DFT results

r²SCAN+rVV10 gives BaYAuSe₂S (space group Cmcm) an energy of formation of -1.8 eV per atom. r²SCAN+rVV10 with HSE06 band edges predicts that a V(S) center in Mo₂Se₃S (space group P3m1) (optimal growth conditions for forming the defect) has a formation energy with Fermi level at valence band top (charge 0) of 1.98 eV, a formation energy with Fermi level at valence band top (charge -1) of 2.85 eV and a formation energy with Fermi level at valence band top (charge -2) of 4.44 eV. r²SCAN+rVV10 predicts that amorphous 38.9ZrO₂–29.2TiO₂–23.8HfO₂–8.1Y₂O₃ (mol%) (remark: a learned potential made the glass) has a mean Born charge (Hf) of 5.12 e, a mean Born charge (O) of -2.55 e, a mean Born charge (Ti) of 4.85 e, a mean Born charge (Y) of 3.96 e and a mean Born charge (Zr) of 5.18 e. r²SCAN shifted to the HSE06 gap gives CaAg2MgCl6 (space group R3) an onset of direct absorption at 1 per μm of 5.14 eV, a calculated onset above band gap of 0.71 eV, an onset of direct absorption at 10 per μm of 5.96 eV, a direct absorption at 589 nm of 0.00 per μm and an efficiency of an ideal solar cell 0.5 μm thick by direct absorption of 0.0 %. r²SCAN with spin–orbit coupling gives holes in Ca3Al2P4 (space group C2/c) a Seebeck coefficient at 600 K (doping 1e+18 per cm³) of 504 μV/K, a Seebeck coefficient at 600 K (doping 1e+19 per cm³) of 309 μV/K, a Seebeck coefficient at 600 K (doping 1e+20 per cm³) of 137 μV/K and a Seebeck coefficient at 600 K (doping 1e+21 per cm³) of 46 μV/K. DFT-HSE06 gives CsPbVS4 (space group P21/m) a calculated least direct gap of 2.57 eV, a calculated band gap with spin-orbit coupling of 2.39 eV and a calculated least direct gap with spin-orbit coupling of 2.49 eV. DFT-PBEsol predicts that CdHg₃Zn₂S₆ (space group P3m1) (remark: doubtful: the gap is so narrow that the bands may be inverted) has a hole mass (harmonic mean over directions) of 0.114 m_e. DFT-r2SCAN predicts that Li₃LaSb₂ (space group P-3m1) has an energy above hull of 0.0 meV/atom, a cohesive energy of 3.33 eV/atom, a density of 4.80 g/cm³ and a formation energy with spin-orbit coupling of -1.036 eV/atom.